Compound & Space group & System & Theory & Remark & Result \\
\hline
orthorhombic MgScGaO4 & Imma, No. 74 & - & r2SCAN & - & 44 component of the elastic stiffness tensor in Voigt notation 114 GPa; 55 component of the elastic stiffness tensor in Voigt notation 108 GPa; 66 component of the elastic stiffness tensor in Voigt notation 75.3 GPa \\
orthorhombic Ca2YPd3 & Cmmm, No. 65 & - & r2SCAN & - & reflectance at 450 nm 42 %; reflectance at 550 nm 62 %; reflectance at 633 nm 71 %; reflectance at 650 nm 72 % \\
monoclinic Sc4AgAl & C2/m, No. 12 & - & r2SCAN & - & Sc-3d N(EF) per eV per Sc atom 0.68; Ag-4d N(EF) per eV per Ag atom 0.087; Al-3p N(EF) per eV per Al atom 0.38 \\
Ga0.9375Al0.0625P/In0.1875Ga0.8125As0.375P0.625 heterojunction on GaP(110) & - & - & HSE06 + SOC & - & Ec(In0.1875Ga0.8125As0.375P0.625) - Ec(Al0.0625Ga0.9375P) -0.302 eV; Ev(Al0.0625Ga0.9375P) - Ev(In0.1875Ga0.8125As0.375P0.625) -0.499 eV; calculated band gap of Ga0.9375Al0.0625P 2.22 eV; calculated band gap of In0.1875Ga0.8125As0.375P0.625 1.42 eV \\
monoclinic Zr2Ti3Ge4 & P2_1/c, No. 14 & - & r2SCAN & metallic, and in good metals electrons carry most of the heat & B/G 1.52; compressional wave velocity 6.31 km/s; S-wave velocity VS 3.74 km/s; Debye-averaged speed of sound 4.14 km/s; Debye temperature (ΘD) 479 K; lower limit of lattice thermal conductivity 1.2 W m⁻¹ K⁻¹ \\
monoclinic Sc4RuSb & P2_1/m, No. 11 & Ru-99 Mossbauer data & r2SCAN & - & δIS (Ru, rel. to Ru metal) 0.15 mm/s; Ru Mössbauer quadrupole coupling constant e²qQ -0.38 mm/s; ruthenium electric field gradient (Vzz) -4.86 ×10²¹ V/m²; Ru quadrupolar asymmetry parameter ηQ 0.74 \\
monoclinic Y6Ge2AsSe3 & C2/m, No. 12 & - & r2SCAN+rVV10 & - & average volume per atom 24.6 Å³/atom \\
hexagonal YCo4B & P6/mmm, No. 191 & - & r2SCAN & - & calculated bandgap 0.00 eV \\